DFT results

Compound; Space group; Case; Method; Remark; Result; observed
Ti4GaC2O; P-6m2; -; PBEsol+DMFT; -; coefficient of the T-linear term in the electronic heat capacity 8.552 mJ/(mol K²); -
CuZnS₂; #160; -; r²SCAN, harmonic, at constant volume; -; harmonic heat capacity C_V at 298 K (r2SCAN) 90.4 J/(mol K); -
RuPd₁₂Pt₃; #123; -; r2SCAN; -; "convex hull distance ΔE_hull 40 meV atom⁻¹; E_coh 4.51 eV per atom; D(E_F) 1.31 per eV per atom; unrenormalised electronic heat capacity coefficient 49.6 mJ/(mol K²); D_calc 13.58 g/cm³; ΔH_f (incl. SOC) 0.015 eV per atom"; -
full-Heusler Ni2HfSn; Fm-3m; -; r2SCAN; -; "heat capacity C_p at 300 K 100.8 J/(mol K); specific heat capacity at 300 K 0.243 J/(g K); electronic heat capacity 1.2 J/(mol K)"; -
amorphous Te₀.₅₄Ge₀.₄₆; -; -; r²SCAN+rVV10; a learned potential made the glass; "phonon entropy at 300 K 5.54 k_B per atom; vibrational zero-point energy 20.3 meV atom⁻¹"; -
Ta₂O₅; #12; -; r²SCAN+rVV10; -; "Cv (T = 50 K) 21.7 J/(mol K); Cv (T = 100 K) 59.5 J/(mol K); Cv (T = 200 K) 107.8 J/(mol K); Cv (T = 298 K) 132.3 J/(mol K); Cv (T = 600 K) 160.3 J/(mol K); Cv (T = 1000 K) 168.7 J/(mol K)"; Ta2O5 (phase not stated): heat capacity 135.1 J/(mol K) (298 K)
RhNi2Ag3; P4/mmm; -; PBEsol+DMFT; -; coefficient of the T-linear term in the electronic heat capacity 36.186 mJ/(mol K²); -
BaNiIrAs₂; #119; -; r2SCAN; -; "convex hull distance ΔE_hull 43 meV atom⁻¹; E_coh 4.62 eV per atom; D(E_F) 0.63 per eV per atom; unrenormalised electronic heat capacity coefficient 7.40 mJ/(mol K²); D_calc 8.58 g/cm³; ΔH_f (incl. SOC) -0.704 eV per atom"; -
YPdPt4; F-43m; -; r2SCAN; -; "convex hull distance ΔE_hull 0.0 meV atom⁻¹; E_coh 5.91 eV per atom; D(E_F) 0.57 per eV per atom; unrenormalised electronic heat capacity coefficient 7.98 mJ/(mol K²); D_calc 15.49 g/cm³; ΔH_f (incl. SOC) -0.739 eV per atom"; -
CrRh3; Pmmn; -; r2SCAN; -; "convex hull distance ΔE_hull 46 meV atom⁻¹; E_coh 5.06 eV per atom; D(E_F) 1.10 per eV per atom; unrenormalised electronic heat capacity coefficient 10.36 mJ/(mol K²); D_calc 11.06 g/cm³"; -
Y₃Ir₂Si₃; #63; -; r2SCAN; -; "convex hull distance ΔE_hull 9 meV atom⁻¹; E_coh 6.15 eV per atom; D(E_F) 0.46 per eV per atom; unrenormalised electronic heat capacity coefficient 8.56 mJ/(mol K²); D_calc 8.02 g/cm³; ΔH_f (incl. SOC) -1.069 eV per atom"; -
amorphous silicon boron oxynitride (Si₀.₆₁B₀.₃₉O₁.₂₄₇N₀.₃₇₂); -; -; r²SCAN+rVV10; a learned potential made the glass; "phonon entropy at 300 K 1.50 k_B per atom; vibrational zero-point energy 116 meV atom⁻¹"; -
Mg₁₂InGa₆; #148; -; r2SCAN; -; "convex hull distance ΔE_hull 75 meV atom⁻¹; E_coh 2.18 eV per atom; D(E_F) 0.35 per eV per atom; unrenormalised electronic heat capacity coefficient 15.8 mJ/(mol K²); D_calc 3.61 g/cm³"; -
ScRuGa; #189; -; r2SCAN; -; "convex hull distance ΔE_hull 0.0 meV atom⁻¹; E_coh 5.05 eV per atom; D(E_F) 0.49 per eV per atom; unrenormalised electronic heat capacity coefficient 3.51 mJ/(mol K²); D_calc 7.37 g/cm³"; -
Ta2VMo3; P4/mmm; -; r2SCAN; -; "convex hull distance ΔE_hull 38 meV atom⁻¹; E_coh 6.39 eV per atom; D(E_F) 0.64 per eV per atom; unrenormalised electronic heat capacity coefficient 9.06 mJ/(mol K²); D_calc 12.2 g/cm³; ΔH_f (incl. SOC) -0.155 eV per atom"; -
Hf₂CrB₆; #191; (10-10) slab, slab thickness = 13.8 Å; PBEsol+DMFT; -; coefficient of the T-linear term in the electronic heat capacity 48.474 mJ/(mol K²); -